Calculated properties

Compound & Symmetry & Case & Functional & Remark & Result & experimental value \\
\hline
Cs3BAs2 & C2/c & at 300 K & r²SCAN+rVV10 & - & ω at 50% κph accumulation (100 nm grains) 24 cm⁻¹; ω at 90% κph accumulation (100 nm grains) 64 cm⁻¹ & - \\
CoAs2O4 & P4_2/m & T/K = 600 & r²SCAN+U & - & single-grain lattice thermal conductivity κl (a axis, 100 nm grain) 1.8 W/mK; κL along b in a single 100 nm grain 1.8 W/mK; κL along c in a single 100 nm grain 3.0 W/mK & - \\
KGaCl4 & Pnna & at 300 K & r²SCAN+rVV10 & - & phonon thermal conductivity along the a axis 0.59 W/mK; lattice thermal conductivity along the b axis 0.53 W/mK; c-axis lattice thermal conductivity 0.39 W/mK & - \\
GaGeTe/PtSeS heterobilayer & - & - & r²SCAN+rVV10 with HSE06 band edges & - & conduction band lineup (GaGeTe measured from PtSeS) 0.732 eV & - \\
MgMnSe2 & P-4m2 & - & r²SCAN+rVV10 & - & distance between the nearest manganese and selenium atoms 2.53 angstrom; distance between the nearest magnesium and selenium atoms 2.56 angstrom & - \\
V6Au & R-3 & - & DFT-r2SCAN & - & CIELAB lightness 80; CIE a* 0.00; CIE 1976 b* coordinate 1; C*ab 1 & - \\
Ta2Nb3Mo2 & R-3m & - & PBEsol with spin–orbit coupling & - & resistivity at 300 K with current parallel to a 15 μΩ-cm; electrical resistivity along the c axis at 300 K 17 μΩ-cm & - \\
TcSbO2F8 & P2_1/c & (010)-oriented surface, top layer O (out of SbOF2), then F, Tc, half a layer of O2F2, 2 F, 2 F, SbF2 (out of SbOF2) and SbOF2, from the bulk band edges & r²SCAN+rVV10 & - & surface ionization potential (IP) 9.16 eV & - \\
Be2SnSiAs4 & I-4 & at 300 K & DFT-r2SCAN & - & median mean free path of heat-carrying phonons 330 nm; thermal-conductivity-weighted median phonon group velocity 2.7 km/s; median lifetime of heat-carrying phonons 110 ps & - \\
MgBeSe2 & I-42d & Mg vacancy & r²SCAN with HSE06 band edges & further charges may be stable & E(2+/0) - E_VBM 0.71 eV; E_CBM - E(2+/0) 2.94 eV; E(-/2-) - E_VBM 1.79 eV; E_CBM - E(-/2-) 1.86 eV & - \\
Ti3MoFe4 & Im-3m & double counting: fixed, bands: pbesol, kelvin: 600 & PBEsol+DMFT at 600 K with a fixed double counting & - & proportion of states on the magnetic ions at the poorer edge of the DMFT band gap, defined as 0 if the gap is absent or set by a broad band 0.00 % & - \\
Fe(110) on PtCoO2(01−12) (delafossite structure) & - & - & r²SCAN+rVV10 & - & reversible work per unit area to separate the interface into two free surfaces 3.44 J m⁻²; adhesion work (no more than twice the surface energy of the metal) 3.44 J m⁻²; angle of contact 78 degrees; interfacial separation 1.62 angstrom & - \\
RbTmO2 & R-3m & nitrogen on the oxygen site & DFT-HSE06 & 4f levels left out & E(2+/+) - E_VBM 0.88 eV; E_CBM - E(2+/+) 4.28 eV; E(+/0) - E_VBM 1.33 eV; E_CBM - E(+/0) 3.82 eV; E(0/-) - E_VBM 2.45 eV; E_CBM - E(0/-) 2.71 eV & - \\
bismuthinite (Bi2S3) & - & chlorine on the sulfur site, 4c site (0.21, 0.25, 0.31), most favorable growth conditions for this defect & r²SCAN+rVV10 with HSE06 band edges & further charges may be stable & E_form at the VBM (q = +1) -1.37 eV & - \\
AuPbBi & F-43m & - & DFT-PBEsol & - & N(E) within ~0.2 eV of EF 0.391 states/eV per atom; average Fermi velocity 8.366 10⁵ m/s & - \\
SrSO3 & Pnma & - & DFT-r2SCAN & - & ΔHf -2.36 eV per atom & SrSO3 (phase not stated): formation enthalpy = -1177 kJ/mol, or -2.44 eV/atom (298 K) \\
a-W76B24 & - & - & DFT-r2SCAN & a learned potential made the glass & Kubo–Greenwood electrical resistivity at 300 K 160 μΩ-cm & - \\
SrSnGe & P3m1 & - & DFT-r2SCAN & - & density of states at the Fermi energy including spin-orbit interaction 0.06 per eV per atom & - \\
kesterite Cu2ZnSiS4 & - & - & DFT-HSE06 & - & ΔHf -0.70 eV per atom & - \\
CdClI & P2_1/m & uniaxial [001] strain of +1.2% & rev-vdW-DF2 & - & electron effective mass 0.29 m_0 & - \\
Bi2ZnF11 & Ibam & - & DFT-r2SCAN & - & plasma frequency ωp 1.99 eV; root-mean-square Fermi velocity 4.16 ×10⁵ m/s; ρ0λ product 53.9 ×10⁻¹⁶ Ω m²; lowest Drude plasma frequency 1.39 eV; maximum Drude plasma frequency 2.30 eV; resistivity scaling figure of merit ρλ for the best axis 40.1 ×10⁻¹⁶ Ω m² & - \\
Ca4InGe4 & C2/c & - & DFT-r2SCAN & - & ΔHf -0.69 eV per atom & - \\
RbTl2TiI6 & P1 & - & r²SCAN+U+rVV10 & - & size of the spin moment per titanium atom with spin-orbit interaction included 0.97 μB; net spin magnetisation including spin-orbit coupling 1.00 μB per formula unit & - \\
Ag(111) bonded to WO3(−101) & - & - & r²SCAN+rVV10 & this method failed a lab check: a work of adhesion's change between two substrates & reversible work per unit area to separate the interface into two free surfaces 0.66 J m⁻²; adhesion work (no more than twice the surface energy of the metal) 0.66 J m⁻²; angle of contact 118 degrees & - \\